First-principles data

r²SCAN+U predicts that HfV2O6 (P42/mnm) has a magnetic moment of 2.00 μB per formula unit.
revTPSS gives CuSO4·5H2O (P-1) a magnetic moment of 1.00 μB per formula unit.
DFT-r2SCAN predicts that tetragonal Na3PS4 has a magnetic moment of 0.00 μB per formula unit.
WC predicts that La2 Mg1 O6 V1 (R-3, no. 148) has a magnetic moment of 1.0 μB per formula unit.